{"formula": "C16H14FeN6S4", "sg": "P-1", "case": "(10-1) surface, ending in S over S (out of CS), C (out of CS), H, C and H3N", "xc": "r2SCAN+rVV10", "energy of filled surface states above the top of the valence band [eV]": 0.13, "average surface stress (fxx + fyy)/2 (positive in tension) [N/m]": -0.1}